- orthorhombic ZnSrOSe (Cmc21, orthorhombic): HSE06 optical dielectric constant 4.41, refractive index (RI) 2.10, birefringence Δn 0.175, below-gap reflectance 0.126, electronic polarizability 10.7 Å³ per formula unit